r²SCAN+rVV10 with HSE06 band edges run on P42/mmc PtS(100) on R3m Sb2TeSe2(0001) finished: band offset CBM(PtS) − CBM(Sb₂TeSe₂) = 1.34 eV
HSE06 run on cubic cadmium selenide (110)/chalcopyrite copper indium telluride (110) interface (remark: this method missed its lab check) finished: band offset CBM(CdSe) − CBM(CuInTe₂) = -0.61 eV
r²SCAN+rVV10 with HSE06 band edges run on Pnnm PtO2(110) on P-4m2 InGaSb2(001) [zincblende (100)] finished: band offset CBM(PtO₂) − CBM(InGaSb₂) = 1.05 eV
r²SCAN+rVV10 with HSE06 band edges run on tetragonal copper gallium telluride (110)/cubic cadmium sulfide (110) interface (remark: this method missed its lab check) finished: band offset CBM(CuGaTe₂) − CBM(CdS) = 0.72 eV
r²SCAN+rVV10 with HSE06 band edges run on cubic Ca₃BiN(100)/tetragonal Ca₄As₂O(001) interface finished: band offset CBM(Ca₃BiN) − CBM(Ca₄As₂O) = -0.354 eV
r²SCAN+rVV10 with dielectric-dependent hybrid r²SCAN band edges run on F-43m ZnTe(110) on I-42d CuInTe2(110) (remark: this method missed its lab check) finished: band offset CBM(ZnTe) − CBM(CuInTe₂) = 0.94 eV
r²SCAN+rVV10 with dielectric-dependent hybrid r²SCAN band edges run on F-43m CdSe(110) on F-43m AlSb(110) (remark: this method missed its lab check) finished: band offset CBM(CdSe) − CBM(AlSb) = -1.23 eV
HSE06 run on F-43m GaP(100) on F-43m AlP(100), fit 2 (remark: this method missed its lab check) finished: band offset CBM(GaP) − CBM(AlP) = 0.55 eV